DFT results

According to r2SCAN+rVV10, RbBiMgPdO6 (P312) has a total magnetic moment of 0.00 μB per formula unit.
At the r2SCAN+U+rVV10 level, CsNaV2Br8 (R-3) shows a total magnetic moment of 4.00 μB per formula unit.
According to r2SCAN meta-GGA, Ti2O (R-3m) has a total magnetic moment of 0.00 μB per formula unit.
According to r2SCAN meta-GGA, CsW4O12 (Im-3m) has a total magnetic moment of 0.00 μB per formula unit.
At the r2SCAN meta-GGA level, Hf5ZnSb3 (P6_3/mcm) shows a total magnetic moment of 0.00 μB per formula unit.
According to r2SCAN+U, VO (Pmmn) has a total magnetic moment of 0.00 μB per formula unit.
At the HISS level, NiPtF6 (R-3) shows a total magnetic moment of 2.0 μB per formula unit.
According to EV93, GdNiP2 (P4/nmm) (remark: another spin order may be lower) has a total magnetic moment of 7.12 μB per formula unit.
According to HSE06 hybrid DFT, BaTa2O6 (P-31m) has a total magnetic moment of 0.00 μB per formula unit.
At the r2SCAN+rVV10 level, Bi3In4Te7 (R-3m) shows a total magnetic moment of 0.00 μB per formula unit.
According to r2SCAN meta-GGA, Pb2GaNbO6 (Cmc2_1) has a total magnetic moment of 0.00 μB per formula unit.
At the DFT (PBE) level, Co21In2Ge6 (Fm-3m) (remark: another spin order may be lower) shows a total magnetic moment of 21.49 μB per formula unit.